Within DFT-PBEsol, V2Co3Pd (C2) is found to have a cell volume (12 atoms) of 139.9 Å³.
Fr₂WOCl₅ (I4mm, tetragonal) was studied in r2SCAN+rVV10, where its cell volume equals 533.4 Å³ and its number of formula units Z equals 2.